GGA-PBE run on ZrTa2 [I4/mmm] finished: cell volume V (Z = 2) = 118.9 Å³
TPSS run on VNb2CN2 [P-3m1] finished: volume of the unit cell = 61.66 Å³, number of atoms in the cell = 6